Within r2SCAN, AlGa3O6 (Pc) is found to have a one-third of the trace of the high-frequency dielectric tensor of 3.937 and a polarization-averaged long-wavelength refractive index of 1.984.
Within SOGGA11, AgCuSc2S4 (I-42m) is found to have a one-third of the trace of the high-frequency dielectric tensor of 7.704 and a polarization-averaged long-wavelength refractive index of 2.776.
Within PBEsol, ZrIrP (F-43m) (remark: doubtful) is found to have a one-third of the trace of the high-frequency dielectric tensor of 16.82 and a polarization-averaged long-wavelength refractive index of 4.101.
Within LDA, Mg2PN3 (Cmc21) is found to have a one-third of the trace of the high-frequency dielectric tensor of 4.202 and a polarization-averaged long-wavelength refractive index of 2.050.
AgPN2 (I-42d, tetragonal) was studied in PBEsol, where its one-third of the trace of the high-frequency dielectric tensor equals 6.210, its polarization-averaged long-wavelength refractive index equals 2.492 and its Δn (n_e − n_o) equals -0.069.
Within PBEsol, Cs2Al2Se3S (Pm, monoclinic) is found to have a one-third of the trace of the high-frequency dielectric tensor of 3.633 and a polarization-averaged long-wavelength refractive index of 1.906.
ZnCdHgAsI3 (Pm) was studied in PBEsol (remark: doubtful), where its one-third of the trace of the high-frequency dielectric tensor equals 7.091 and its polarization-averaged long-wavelength refractive index equals 2.663.
PbBiPO6 (P312, trigonal) was studied in PBEsol (remark: doubtful), where its one-third of the trace of the high-frequency dielectric tensor equals 5.697 and its polarization-averaged long-wavelength refractive index equals 2.387.
YSi2TaSe8 (I-4m2, tetragonal) was studied in r2SCAN (remark: doubtful), where its one-third of the trace of the high-frequency dielectric tensor equals 10.88 and its polarization-averaged long-wavelength refractive index equals 3.298.
cubic zinc selenide was studied in SOGGA (remark: doubtful), where its one-third of the trace of the high-frequency dielectric tensor equals 7.424 and its polarization-averaged long-wavelength refractive index equals 2.725. As measured, it has an electronic permittivity of 5.7 and a refractive index of 2.4 (infrared).
Within r2SCAN, HfTi2SiC4 (P3m1, trigonal) (remark: doubtful) is found to have a one-third of the trace of the high-frequency dielectric tensor of 14.18 and a polarization-averaged long-wavelength refractive index of 3.766.
Within r2SCAN+D4, CaZn3SeTe3 (R3m, rhombohedral) (external pressure of 6 GPa) is found to have a one-third of the trace of the high-frequency dielectric tensor of 6.582, a polarization-averaged long-wavelength refractive index of 2.566 and a Δn (n_e − n_o) of -0.130.
GeSiO3 (P2/c) was studied in LDA, where its one-third of the trace of the high-frequency dielectric tensor equals 3.466 and its polarization-averaged long-wavelength refractive index equals 1.862.
CaMgS2 (Cmcm) was studied in PBEsol, where its one-third of the trace of the high-frequency dielectric tensor equals 4.981 and its polarization-averaged long-wavelength refractive index equals 2.232.
La2TaVO8 (lanthanum tantalum vanadium oxide) (I-4m2, tetragonal) was studied in EV93, where its one-third of the trace of the high-frequency dielectric tensor equals 3.867, its polarization-averaged long-wavelength refractive index equals 1.967 and its Δn (n_e − n_o) equals 0.180.
CsNaPdH2 (cesium sodium palladium hydride) (I4mm, tetragonal) was studied in r2SCAN (remark: doubtful: two programs disagree under PBEsol), where its one-third of the trace of the high-frequency dielectric tensor equals 6.508 and its polarization-averaged long-wavelength refractive index equals 2.551.
BaCa2SrNb2O9 (P-3m1, trigonal) was studied in PBEsol, where its one-third of the trace of the high-frequency dielectric tensor equals 4.004, its polarization-averaged long-wavelength refractive index equals 2.001 and its Δn (n_e − n_o) equals -0.200.
Within PBEsol, RbTlTeSe4 (Cm, monoclinic) (using the KTlTeSe4 cell parameters) (remark: doubtful) is found to have a one-third of the trace of the high-frequency dielectric tensor of 15.09 and a polarization-averaged long-wavelength refractive index of 3.885.